First-principles data

RhTi (space group P4/mmm) | SCAN | spin magnetic moment of Ti: 0.00 Bohr magnetons